DFT results

With GFN1-xTB (tight binding), we obtain for Al1 B1 Ga2 P4 (R3m) a volume of the conventional unit cell (hexagonal axes) of 471.4 Å³, a number of atoms in the cell of 24 and a volume per atom of 19.64 Å³. With MACE-MPA-0+D3(BJ) (machine-learned potential), we obtain for AlAsSiSe (P3m1) a volume of the conventional unit cell (Z = 1) of 95.21 Å³. Calculations on ZnSnS (P-3m1) with r²SCAN+rVV10 yield a volume of the conventional unit cell (6 atoms) of 151.8 Å³ and a volume per atom of 25.30 Å³. With MACE-MPA-0 (machine-learned potential), we obtain for AgBC4N4 (P-43m) a volume of the conventional unit cell (Z = 1) of 185.4 Å³. With PET-MAD-S 1.6 (machine-learned potential), we obtain for Al1 As6 Ga1 In4 (C222) a volume of the conventional unit cell of 635.0 Å³ and a number of atoms in the cell of 24. With BLYP, we obtain for orthorhombic SrPbO3 (Pnma) a volume of the conventional unit cell (Z = 4) of 319.4 Å³. With LDA, we obtain for Ni1 Pd1 (Pm-3m) (remark: doubtful) a volume of the conventional unit cell (2 atoms) of 24.37 Å³ and a volume per atom of 12.19 Å³. Calculations on Ca1 Sb2 Zn1 (Pnma) with r²SCAN+rVV10 yield a volume of the conventional unit cell (Z = 4) of 406.4 Å³ and a volume per atom of 25.40 Å³. With PET-MAD-S 1.6 (machine-learned potential), we obtain for RuIr3O8 (Immm) a volume of the conventional unit cell of 254.0 Å³, a number of atoms in the cell of 24 and a volume per atom of 10.58 Å³. With PBEsol+D3, we obtain for I1 Na3 S1 (R3m) a volume of the conventional unit cell (hexagonal axes, 15 atoms) of 428.9 Å³. With r²SCAN, we obtain for Sn4AsSbBr2 (P2/m) a volume of the conventional unit cell (Z = 1) of 243.1 Å³ and a volume per atom of 30.39 Å³. With PBE, we obtain for Hg1 In1 O1 (P4/mmm) a volume of the conventional unit cell of 61.07 Å³ and a number of atoms in the cell of 3. Calculations on K2SiF6 (P-3m1) with r²SCAN yield a volume of the conventional unit cell of 119.5 Å³ and a number of formula units Z of 1. Calculations on Ag1 S4 Tl2 V1 (C2/c) with r²SCAN+rVV10 yield a volume of the conventional unit cell (32 atoms) of 804.8 Å³. With r²SCAN, we obtain for C4 Ge1 Ta5 (R3m) a volume of the conventional unit cell (hexagonal axes) of 368.7 Å³, a number of formula units Z of 3 and a volume per atom of 12.29 Å³. With PET-OMAD-S+D3(BJ) (machine-learned potential), we obtain for Cd3 S3 Te1 Zn1 (P3m1) a volume of the conventional unit cell of 196.8 Å³, a number of formula units Z of 1 and a volume per atom of 24.60 Å³.